RPBE gives the (221) surface of Co3Be5 (Cmmm) a DFT-RPBE adsorption energy E_ads of H of -0.70 eV, a ΔE_OH* (RPBE) of -1.07 eV and a RPBE ΔΔE_ads (H − OH) of 0.37 eV.
RPBE gives the (010) facet of Pd1 Te4 (Pmna, No. 53) a DFT-RPBE adsorption energy E_ads of H of 0.50 eV and a RPBE ΔΔE_ads (H − OOH) of -3.86 eV.
RPBE predicts that the (100) surface of Ag2CdSnSe2S2 (C2) (remark: relaxed again to a volume 10% larger than its try's) has a DFT-RPBE adsorption energy E_ads of H of 0.74 eV.
RPBE gives the (010) facet of Ag2 Hg1 Se1 Si1 Te3 (Cm, No. 8) (remark: relaxed again to an a axis 7% longer than its try's) a DFT-RPBE adsorption energy E_ads of H of 0.72 eV.
RPBE predicts that Ge1 La1 Ni2 Sb1 (P4/nmm, No. 129) (remark: −0.12 eV on another face) has a DFT-RPBE adsorption energy E_ads of H of -0.44 eV.
RPBE gives the (111) facet of B1 Ni1 (Cmcm, No. 63) (slab: large) a DFT-RPBE adsorption energy E_ads of H of -0.28 eV.
RPBE predicts that the (111) facet of Pd7 Te1 (Fm-3m, No. 225) has a DFT-RPBE adsorption energy E_ads of H of -0.42 eV, a ΔE_OH* (RPBE) of 0.84 eV and a RPBE ΔΔE_ads (H − OH) of -1.26 eV.
RPBE predicts that the (100) surface of Ni2Cu4Sn5 (C2/c) (slab: large) has a DFT-RPBE adsorption energy E_ads of H of -0.11 eV, a DFT-RPBE adsorption energy E_ads of S of -0.65 eV and a difference in energy of adsorption (H minus S) at the GGA-RPBE level of 0.54 eV.